compound  symmetry  system  functional  result
Mo/GaN(0001) Schottky contact  -  -  r2SCAN  interface energy 1.56 J/m2
tetragonal Sc₄SiTe₃  I4/mmm  Sb_Si, 1 of 4 replaced  r2SCAN  energy of substitution -0.89 eV
trigonal Bi₃Te₂Se  P-3m1  -  r2SCAN+rVV10  B0 34 GPa
monoclinic MnO(SO₄)  C2/c  -  r2SCAN+U  energy offset ΔE to the next same-spin valence band 0.00 eV